## CuC3H6S3I (P-1)
r²SCAN+rVV10 results
abs(C_Q) for I: 378 MHz
highest ν_NQR(I): 105 MHz

## lutetium nickel germanide LuNiGe (#62)
DFT (r2SCAN) results
abs(C_Q) for Ni: 11.3 MHz
highest ν_NQR(Ni): 6.13 MHz
zz component of the Ge electric-field-gradient tensor in its principal axis system: 6.48 ×10²¹ V/m²
germanium electric field gradient (EFG) asymmetry parameter: 0.31
abs(C_Q) for Ge: 30.7 MHz
highest ν_NQR(Ge): 5.08 MHz

## CrCoIr2 intermetallic (#63)
DFT (r2SCAN) results
abs(C_Q) for Co: 13.7 MHz
highest ν_NQR(Co): 2.93 MHz

## HfNiRh2 intermetallic (#123)
DFT (r2SCAN) results
abs(C_Q) for Ni: 0.284 MHz
highest ν_NQR(Ni): 0.142 MHz
zz component of the Rh electric-field-gradient tensor in its principal axis system: -5.84 ×10²¹ V/m²
rhodium electric field gradient (EFG) asymmetry parameter: 0.30

## barium mercury chromium oxide BaHgCr2O8 (#148)
DFT (r2SCAN) results
abs(C_Q) for Cr: 7.67 MHz
highest ν_NQR(Cr): 3.84 MHz

## potassium sodium indium iodide K2NaIn3I6 (#12)
r²SCAN+rVV10 results
abs(C_Q) for Na: 1.29 MHz
highest ν_NQR(Na): 0.646 MHz

## Ba2CuAu6Bi (C2/m)
DFT (r2SCAN) results
abs(C_Q) for Cu: 20.3 MHz
highest ν_NQR(Cu): 10.2 MHz
zz component of the Bi electric-field-gradient tensor in its principal axis system: 65.9 ×10²¹ V/m²
bismuth electric field gradient (EFG) asymmetry parameter: 0.97
abs(C_Q) for Bi: 672 MHz
highest ν_NQR(Bi): 103 MHz

## BaAg2AlS4 (I222)
DFT (r2SCAN) results
abs(C_Q) for S: 15.1 MHz
highest ν_NQR(S): 8.55 MHz

## Cr1 Mg2 O6 Sb1 (#11)
r²SCAN+U results
abs(C_Q) for Sb: 207 MHz
highest ν_NQR(Sb): 61.2 MHz

## Ti2Mn2CoIrGe2 (P-4m2)
DFT (r2SCAN) results
abs(C_Q) for Co: 3.98 MHz
highest ν_NQR(Co): 0.852 MHz
zz component of the Ge electric-field-gradient tensor in its principal axis system: 0.41 ×10²¹ V/m²
germanium electric field gradient (EFG) asymmetry parameter: 0.91
abs(C_Q) for Ge: 1.93 MHz
highest ν_NQR(Ge): 0.299 MHz

## YW2MoO8 (P2/c)
r²SCAN+U results
abs(C_Q) for Mo: 4.90 MHz
highest ν_NQR(Mo): 1.44 MHz

## Sr2Rh5Bi4 intermetallic (#69)
DFT (r2SCAN) results
abs(C_Q) for Bi: 415 MHz
highest ν_NQR(Bi): 67.3 MHz